Task: estimate the r²SCAN result for AlBa$_2$Pd$_2$ (Fdd2).
Answer: zz component of the Ba electric-field-gradient tensor in its principal axis system -13.5 ×10²¹ V/m², EFG asymmetry (Ba) 0.65, absolute value of the nuclear quadrupole coupling constant of barium 77.1 MHz, highest pure quadrupole resonance frequency of barium 41.2 MHz, zz component of the Pd electric-field-gradient tensor in its principal axis system -9.84 ×10²¹ V/m² and EFG asymmetry (Pd) 0.76

Task: estimate the r²SCAN result for LaSiTi (P4/nmm).
Answer: average volume per atom 23.4 Å^3/atom

Task: estimate the r²SCAN+rVV10 result for C$_6$H$_3$O$_2$NCl$_2$ (P-1).
Answer: conduction-band effective mass 5.80 m_e

Q: What does MACE-MPA-0 (machine-learned potential) give for the (100) face of orthorhombic LaO$_3$Ti (Pnma) (8.4 Å thick film)?
A: The surface energy is 1.00 J/m².

Q: What does r²SCAN give for MgNi$_3$Si$_2$ (P6$_3$/mmc)?
A: The ratio of absorption cross-section to particle volume for a small sphere suspended in water at wavelengths of 400 to 700 nm is 20 μm²/μm³ and the ratio of absorption cross-section to particle volume for a small sphere suspended in water at wavelengths of 700 to 1350 nm is 6.1 μm²/μm³.

Q: What does r²SCAN+rVV10 give for K$_2$OSe$_2$Ti (C2/m)?
A: The zz component of the Ti electric-field-gradient tensor in its principal axis system is 4.71 ×10²¹ V/m², the EFG asymmetry (Ti) is 0.89, the absolute value of the nuclear quadrupole coupling constant of titanium is 28.1 MHz, the highest pure quadrupole resonance frequency of titanium is 5.52 MHz, the zz component of the O electric-field-gradient tensor in its principal axis system is -0.90 ×10²¹ V/m² and the EFG asymmetry (O) is 0.77.

Task: estimate the r²SCAN+U result for dolomite-type C$_2$CaCoO$_6$ (calculated at 600 K).
Answer: phonon thermal conductivity 2.9 W/mK, lattice contribution to thermal conductivity in the isotopically pure limit 2.9 W/mK, lattice thermal conductivity κ$_L$ for 100 nm grains 2.5 W/mK, lattice thermal diffusivity 0.90 mm²/s, constant-volume volumetric heat capacity ρc_v 3.19 MJ/(m³ K) and heat-capacity-weighted anharmonic linewidth-to-frequency ratio in percent 4.3

Task: estimate the r²SCAN result for Au$_2$InSrZn$_2$ (P-3m1).
Answer: zz component of the Sr electric-field-gradient tensor in its principal axis system -1.99 ×10²¹ V/m², EFG asymmetry (Sr) 0.00, absolute value of the nuclear quadrupole coupling constant of strontium 14.7 MHz, highest pure quadrupole resonance frequency of strontium 2.44 MHz, zz component of the Zn electric-field-gradient tensor in its principal axis system 6.57 ×10²¹ V/m² and EFG asymmetry (Zn) 0.00

Task: estimate the r²SCAN result for the (110) surface of La3Ga2Sn3 (Cmcm) (ending in Sn over Sn and 2 La).
Answer: half the trace of the surface stress tensor (tensile positive) 0.2 N/m

Task: estimate the r²SCAN with spin–orbit coupling result for Bi6TiV2O16 (C2).
Answer: magnitude of the valence-band spin splitting 1 meV, spin-orbit-induced spin splitting in the conduction band 10 meV and conduction-band spin-splitting coefficient α 0.14 eV Å

Q: What does v2-sregTM give for Ag$_5$Li$_3$ (P4/mmm) (ε$_{biax}$ = +1% in the (110) plane, all other strains zero)?
A: The computed band gap E$_g$ is 0.00 eV.

Task: estimate the r²SCAN result for Eu$_2$NbO$_7$Sc (Imma).
Answer: computed smallest direct band-gap energy E$_g$,dir 0.20 eV

Q: What does r²SCAN+U with the gap of HSE06, with independent particles give for CuLiO$_2$ (C2/m)?
A: The k$_{film}$(365 nm) is 0.49 and the real part of the film's complex refractive index at 365 nm is 3.11.

Q: What does r²SCAN give for HgMgS$_2$ (P-4m2)?
A: The magnetization M is 0.00 μB per atom.

Q: What does r²SCAN give for Br$_3$O$_{10}$Te$_2$Y$_5$ (C2/m)?
A: The yttrium 4d occupation number per atom is 1.2, the band center ε_4d − E$_{VBM}$ of occupied Y states is -2.35 eV, the tellurium 5s occupation number per atom is 1.3, the band center ε_5s − E$_{VBM}$ of occupied Te states is -8.19 eV, the tellurium 5p occupation number per atom is 1.9 and the band center ε_5p − E$_{VBM}$ of occupied Te states is -4.30 eV.

Task: estimate the r²SCAN result for Ag4SbTe (P4/mmm).
Answer: real dielectric function ε$_1$(633 nm) 3.7 and imaginary relative permittivity (2nk) at 633 nm 12

Q: What does r²SCAN give for Ga$_2$S$_4$Sr (Fddd) (calculated at 600 K)?
A: The cubic-to-harmonic force ratio in percent at classical thermal displacements is 24, the 4ph percentage of the scattering rate of heat-carrying modes is 9 and the percentage contribution of tunneling to thermal conductivity is 21.

Q: What does GGA-PBEsol give for Al$_3$HfNiPt$_2$Zr$_2$ (Amm2)?
A: The DOS within ~0.4 eV of E$_F$ is 0.421 states/eV per atom.

Task: estimate the r²SCAN result for LaEu3Si4 (Pmm2).
Answer: formation enthalpy -0.72 eV/atom

Q: What does r²SCAN give for N$_6$Pu$_3$UY$_2$ (C2/m)?
A: The average volume per atom is 15.0 Å^3/atom.

Q: What does r²SCAN give for Ga$_3$PtSr (Cmcm) (remark: metallic, and in good metals electrons carry most of the heat)?
A: The bulk-to-shear modulus ratio is 1.90, the longitudinal sound velocity is 4.08 km s⁻¹, the v$_t$ is 2.27 km s⁻¹, the Debye velocity is 2.53 km s⁻¹, the Debye temperature is 277 K and the minimum phonon thermal conductivity is 0.65 W/mK.

Q: What does r²SCAN give for Al$_2$Cu$_2$HfNi$_2$Ti (P-4m2)?
A: The interband contribution to ε$_2$ at 3 eV is 14 and the interband contribution to ε$_2$ at 5 eV is 11.

Task: estimate the r²SCAN result for AlLaMg$_2$Pt$_4$ (R-3m).
Answer: average volume per atom 18.3 Å^3/atom

Q: What does G0W0 from PBE give for beta-K2SO4-type Ba$_2$O$_4$Si (using the r²SCAN-relaxed structure)?
A: The computed smallest direct band-gap energy E$_g$,dir is 7.19 eV.